| crystal | symmetry | functional | result |
|---|---|---|---|
| CaCd2 | I4/mmm | PBE | cell volume (Z = 2) 157.0 Å³ |
| Cu6La4MnS10 | P-1, triclinic | RPBE | cell volume (Z = 1) 424.6 Å³ |
| CuRhRuTa | F-43m, cubic | HSE06 | cell volume 226.4 Å³; number of formula units Z 4 |
| Hf4NbMoC5N | P1 | r2SCAN | cell volume (12 atoms) 140.8 Å³ |
| KCoO2 | R-3m | PET-MAD-S 1.6+D3(BJ) (machine-learned potential) | cell volume (hexagonal axes, Z = 3) 130.7 Å³ |
| AuPd2Zr | I4/mmm, tetragonal | HSE06 | cell volume (8 atoms) 133.1 Å³ |
| Cl6InPdTl | P312, trigonal | r2SCAN+rVV10 | cell volume 255.4 Å³; number of atoms in the cell 9 |
| CdNi6V | P4/mmm, tetragonal | PET-OMat-S (machine-learned potential) | cell volume (Z = 1) 96.03 Å³ |
| B2NP | P3m1, trigonal | PBEsol | cell volume (4 atoms) 34.75 Å³; volume per atom 8.688 Å³ |
| Al2O6PbSr | P4/mmm, tetragonal | PBEsol | cell volume (Z = 1) 107.3 Å³; volume per atom 10.73 Å³ |
| B2 AlRu | Pm-3m, cubic | LDA | cell volume 25.88 Å³; number of atoms in the cell 2; volume per atom 12.94 Å³ |
| Br4CdNa2 | Cmmm, orthorhombic | r2SCAN+D4 | cell volume 402.0 Å³; number of atoms in the cell 14; volume per atom 28.71 Å³ |
| GeSe2 | P41212 | PBEsol | cell volume (Z = 4) 315.0 Å³; volume per atom 26.25 Å³ |
| GePtSm | Cmcm, orthorhombic | PET-OMat-S (machine-learned potential) | cell volume 252.6 Å³; number of atoms in the cell 12 |
| Ba2CaSe4Sn | P2/m, monoclinic | PET-MAD-S 1.6 (machine-learned potential) | cell volume 251.3 Å³; number of formula units Z 1; volume per atom 31.41 Å³ |
| FeVSbO6 | P42nm | r2SCAN | cell volume 191.0 Å³; number of formula units Z 2; volume per atom 10.61 Å³ |
| ZnGa2SnN4 | I-42m | r2SCAN | cell volume (16 atoms) 197.9 Å³ |
| Ba3C | P63/mcm, hexagonal | PBE | cell volume (Z = 2) 386.5 Å³; volume per atom 48.32 Å³ |
| AuSn2SiAs3 | Pbam | r2SCAN+rVV10 | cell volume (28 atoms) 654.4 Å³ |
| Br2Ga | C2/m, monoclinic | HSE06+D3 | cell volume (12 atoms) 415.0 Å³ |
| In7Mg12Sr2 | P-3, trigonal | r2SCAN | cell volume 543.7 Å³; number of atoms in the cell 21 |
| Cs4Au3I13 | Im-3 | r2SCAN+rVV10 | cell volume 1731 Å³; number of formula units Z 2 |
| ordered Mg0.5Cd0.5S0.75Se0.25 | Cm, monoclinic | PBEsol | cell volume 391.2 Å³; number of atoms in the cell 16 |
| Cu4P5Rb2Rh2 | I4/mmm, tetragonal | r2SCAN | cell volume 499.5 Å³; number of formula units Z 2 |